Calculated properties

Formula	System	Method	(001) out-of-plane strain [%]
T′-type La326	biaxially strained by +1.2% in the (001) plane	r2SCAN meta-GGA	-0.776